Simulation summary

We ran r2SCAN+rVV10 on AgCs2ICl4 (Imma) and found that its distance between the nearest silver and chlorine atoms is 2.36 Å, its distance between the nearest iodine and chlorine atoms is 2.56 Å and its distance between the nearest cesium and chlorine atoms is 3.26 Å.

When RhMoNb2 (P4/mmm) is calculated with DFT (r2SCAN), the interband imaginary permittivity ε″ at 3 eV is 21 and the interband imaginary permittivity ε″ at 5 eV is 16.

When SrB2S4 (P21/c) (at T = 300 K) is calculated with DFT (r2SCAN), the phonon thermal conductivity in the a direction inside one 100 nm grain is 1.3 W/m·K, the κL along b in a single 100 nm grain is 1.8 W/m·K and the lattice contribution to the thermal conductivity along c within one grain of size 100 nm is 2.2 W/m·K.

When GaPtLa (Pnma) is calculated with DFT (r2SCAN), the hyperbolic spectral bandwidth Δ(ħω) is 0.00 eV and the mean imaginary part of the interband dielectric function from 800 to 2500 nm is 50.

When Pa(110)/CaZn2As2(0001) is calculated with r2SCAN+rVV10 with HSE06 band edges (remark: this method failed a lab check: a barrier's change between two metals on one substrate), the electron injection barrier is 0.60 eV and the hole injection barrier is 0.61 eV.

We ran r2SCAN+rVV10 on SnGe6Se8 (R-3) and found that its bulk modulus K is 27 GPa.

We ran DFT (r2SCAN) on SnAg3Mg4 (R-3m) and found that its ρλ product along the least favorable axis is 12.8 ×10⁻¹⁶ Ω m².

We ran DFT (r2SCAN) on RbSrCaO6I (R3) and found that its lattice parameter a is 6.221 Å, its length of lattice vector c is 14.47 Å, its theoretical density is 4.480 g/cm³, its average nearest-neighbor distance is 2.075 Å, its minimum first-shell coordination distance d_min of I is 1.882 Å and its distance from I to its farthest first-shell neighbor is 1.892 Å.